Simulation summary

r²SCAN gives monoclinic Bi₃O₄F (space group P2/c) a net magnetic moment per f.u. of 0.00 μ_B. GGA-PBEsol predicts that cubic sodium magnesium fluoride (NaMgF₃) (space group Pm3̄m) has a net magnetic moment per f.u. of 0.00 μ_B. r2SCAN+rVV10 predicts that orthorhombic indium monosulfide (InS) (space group Pbca) has a net magnetic moment per f.u. of 0.00 μ_B. r²SCAN predicts that monoclinic InPd₆Mn₅ (space group P2/m) has a net magnetic moment per f.u. of 0.00 μ_B. r²SCAN predicts that rhombohedral Bi₂Ni₂TiMg (space group R3m) has a net magnetic moment per f.u. of 0.00 μ_B. PBE+U gives monoclinic CrMn₂Ca₃O₈ (space group P2₁) (remark: another spin order may be lower) a net magnetic moment per f.u. of 10.00 μ_B. r²SCAN gives Be2SiC2 (space group P42/nmc) a net magnetic moment per f.u. of 0.00 μ_B. r²SCAN gives orthorhombic Ir₂EuB₂ (space group Fddd) a net magnetic moment per f.u. of 6.87 μ_B. vdW-DF-cx predicts that monoclinic Pd₅Co₂Fe (space group Pm) (remark: another spin order may be lower) has a net magnetic moment per f.u. of 8.22 μ_B. r²SCAN predicts that monoclinic Ti₂CaSrGe₂O₁₀ (space group P2₁) has a net magnetic moment per f.u. of 0.00 μ_B. PBEsol+SOC gives tetragonal MnFeLaSi₂ (space group I4̄m2) (remark: other calculations of this phase find no net moment) a net magnetic moment per f.u. of 2.39 μ_B. LDA predicts that VSnS4 (space group P2/m) (remark: another spin order may be lower) has a net magnetic moment per f.u. of 0.67 μ_B.